Calculated properties

formula  symmetry  case  theory  remark  result
CdO2Rb2  P2_1/c  -  DFT-HSE06  -  calculated E_g^dir 1.69 eV
baddeleyite-type hafnia  -  Mg on the Hf site adjacent to C on the O site  DFT-HSE06  -  magnetic moment (q = +2) 0 Bohr magnetons; magnetic moment (q = +1) 1 Bohr magnetons; magnetic moment (q = 0) 2 Bohr magnetons; magnetic moment (q = -2) 0 Bohr magnetons; magnetic moment (q = -4) 0 Bohr magnetons
GaGeNi6  P4/mmm  -  DFT-r2SCAN  -  ρλ along the worst axis 17.4 ×10⁻¹⁶ Ω m²; spin polarisation of the current 0.0 %
CNTi2 (1 1 0)  P4/mmm  -  DFT-PBEsol  -  surface energy per unit area 1.6 J/m^2
FeIn2O4  I4_1/amd  -  r²SCAN+U  -  bulk modulus B 154 GPa
Cl7InK2Mg2  I4/mmm  -  DFT-HSE06  -  calculated bandgap energy 5.0 eV
CaO2V  R-3m  -  r²SCAN, Reuss's bound at 300 K  -  bulk modulus in the Reuss approximation at T = 300 K from the r2SCAN meta-GGA 144.0 GPa
Ba3LaO4 (1 0 0)  I4/mmm  13.4 Å slab  DFT-HSE06  -  N(E) within ~0.2 eV of E_F 0.271 states/eV per atom
Pm-3m NiAl(110) on C2/c Nb2O5(001)  -  -  r²SCAN+rVV10  this method failed a lab check: work of separation  interfacial work of separation 1.01 J/m^2
C16N8H48Br3Cl  P1  -  DFT-r2SCAN  -  average volume per atom 9 Å³ per atom
T2-Al2C2Mg  -  Be on the Al site  r²SCAN with HSE06 band edges  -  (0/−1) thermodynamic transition level above the valence band edge 0.02 eV; (0/−1) thermodynamic transition level below the conduction band edge 2.47 eV
Ir2Si3Zr3  Cmcm  -  DFT-r2SCAN  -  ω_p 3.24 eV; root-mean-square Fermi velocity 3.36 ×10⁵ m/s; λ × ρ_0 17.3 ×10⁻¹⁶ Ω m²; lowest plasma frequency ω_p 3.22 eV; maximum plasma energy ħω_p 3.26 eV; ρ × λ (best axis) 16.1 ×10⁻¹⁶ Ω m²